Simulation summary

LaY4Ag (space group P4/mmm) by DFT (PBEsol) => product of resistivity and electron mean free path in the ab plane 12.59 10⁻¹⁶ Ω m², product of resistivity and electron mean free path along the c direction 20.98 10⁻¹⁶ Ω m², Poisson's ratio (Hill) 0.298, v_L (polycrystal) 3.553 km/s, polycrystalline shear wave velocity 1.907 km/s, Debye temperature Θ_D from the average sound velocity 206.2 K